[r2SCAN+U] HoCdMnScO6 (space group #2): unit cell volume (Z = 2) = 223.4 Å³